Within r2SCAN, trigonal Ti<sub>3</sub>HfN<sub>2</sub> (space group P-3m1) is found to have a calculated band-gap energy (incl. SOC) of 0.00 eV. Within r²SCAN shifted to the HSE06 gap + SOC, trigonal BiBaIO<sub>6</sub> (space group P312) is found to have a static refractive index n(0) of 1.97, an optical dielectric constant of 3.88, an index of refraction n for 589 nm light of 2.03, a zero-frequency electronic birefringence Δn(0) of 0.151, a Δn at 589 nm of 0.170 and an Abbe number of 20. half-Heusler BiCoHf was studied in HSE06, where its optical dielectric constant equals 16.7, its refractive index equals 4.09, its birefringence magnitude equals 0.000, its sub-bandgap reflectance equals 0.368 and its α<sub>el</sub> equals 11.7 Å³ per formula unit. Within r²SCAN+rVV10 shifted to the HSE06 gap, Ba2AgO2Br (space group R-3m) is found to have an ordinary index n<sub>o</sub> at 589 nm (E ⊥ c) of 1.96 and a RI at 589 nm (along c) of 1.93.